Calculated properties

crystal; space group; case; functional; frequency below which heat is carried in 100 nm grains (50%) [cm-1]; frequency below which heat is carried in 100 nm grains (90%) [cm-1]
SnBSe3; P1; 600 K; r2SCAN+rVV10; 28; 154
Ga2Cr5Ti; P-4m2; 300 K; r2SCAN; 120; 212